Q: What does r2SCAN meta-GGA give for La2Pd5Au5 (space group Pmmm)?
A: The electrons per atom (filled shells, La 5d) is 1.8, the band centre from the Fermi level (filled shells, La 5d) is -3.15 eV, the electrons per atom (filled shells, La 4f) is 0.2, the band centre from the Fermi level (filled shells, La 4f) is -2.37 eV, the electrons per atom (filled shells, Pd 4d) is 9.4 and the band centre from the Fermi level (filled shells, Pd 4d) is -2.67 eV.

Q: What does r2SCAN+U give for V3(PO4)2 (space group P2_1/c)?
A: The nearest neighbours (P–O) is 1.53 Å and the nearest neighbours (V–O) is 2.11 Å.

Task: estimate the r2SCAN meta-GGA result for Nb2Ir2GeSi (space group Pm).
Answer: electron mass (along [101]) 0.25 m_e, electron mass (along b) 0.29 m_e and electron mass (along [10−1]) 0.29 m_e

Task: estimate the r2SCAN meta-GGA result for Ca2Ni4GaGe3 (space group P-4m2).
Answer: mean Bader charge (Ca) 1.40 e, mean Bader charge (Ni) -0.45 e, mean Bader charge (Ga) 0.09 e and mean Bader charge (Ge) -0.36 e